Computed values

crystal  symmetry  case  theory  remark  result
colquiriite-type LiCaNiF₆  -  -  r²SCAN+U  -  root-mean-square displacement of fluorine along the c axis at 298 K 0.122 Å; F RMS displacement ⊥ c at 298 K 0.113 Å
ZrTiZn₄  F4̄3m  -  SCAN+rVV10  doubtful: it includes the strain energy of another functional's geometry  formation energy -0.4 eV atom⁻¹
Sr3V3Sb2O14  P-1  -  Meep, on r²SCAN with the gap of HSE06  -  wire-grid polarizer extinction ratio at 365 nm 2.0 dB; wire-grid polarizer transmittance at 365 nm 91 %
tetragonal Ga₂AsP(100) [zincblende (110)] with an orthorhombic MoO₃(100) overlayer  -  -  r²SCAN+rVV10  -  ideal work of separation 0.48 J/m^2; minimum interfacial distance 1.98 Å; interface dipole 1.15 eV
Ba₂YGaS₅  Cmc2₁  -  r²SCAN+rVV10  -  bulk modulus B 47 GPa
film of tetragonal PbTiO₃(210) on tetragonal Cu₂ZnGeTe₄(001)  -  -  r²SCAN+rVV10 with HSE06 band edges  -  hole barrier from PbTiO₃ into Cu₂ZnGeTe₄ -1.42 eV; electron barrier from Cu₂ZnGeTe₄ into PbTiO₃ 1.04 eV
ZnBeSe₂  I4̄2d  at 300 kelvin  r2SCAN  -  frequency at which the normalised accumulated lattice thermal conductivity reaches 50% 50 1/cm; frequency at which the normalised accumulated lattice thermal conductivity reaches 90% 142 1/cm
Rh3Ga2Al  P4/mmm  -  r2SCAN  -  plasma frequency 4.75 eV; root-mean-square Fermi velocity 6.50 ×10⁵ m/s; ρ_0λ product 16.5 ×10⁻¹⁶ Ω m²; smallest principal plasma frequency 4.61 eV; ω_p,max 4.82 eV; ρλ product along the best axis 16.2 ×10⁻¹⁶ Ω m²
(1 1 0)-oriented PtAsP surface  P2₁3  terminated by As over Pt₂AsP, from the bulk band edges  r2SCAN  -  surface EA 4.4 eV
Y₁₂Rh₆Sn  Im3̄  -  r2SCAN  -  calculated E_g^SOC 0.00 eV
(1 1 0)-oriented MnNi₇ surface  Fm3̄m  -  r2SCAN  -  electron work function 4.5 eV
Y4GeP3  Pm-3m  -  r2SCAN  -  unscreened free-carrier plasma energy ħω_p 3.34 eV; lowest plasmon energy ħω_pl 16.09 eV; total solar absorptance of an opaque surface 61 %; visible transmittance T_vis at a film thickness of 10 nm 49 %; mean ε2 over 800–2500 nm (interband only, no Drude term) 14
AuAgGa₂  Cmcm  -  PET-OMat-S (machine-learned potential)  -  formation energy -0.1 eV atom⁻¹
YSb₃S₆  P2₁/m  -  r²SCAN and r²SCAN+rVV10  -  total (electronic + ionic) dielectric constant 36
Mn₄NiZnN₂  P6̄m2  -  r2SCAN  -  maximum integrated spin magnetization within an atomic sphere 3.20 μ_B; stabilization energy of the best altermagnetic state over the best competing magnetic state -267 meV per magnetic atom
(1 0 0)-oriented In₂TiO₅ surface  Pnma  terminated by O over In, O, O and InTi, from the bulk band edges  HSE06  -  surface ionization potential 8.0 eV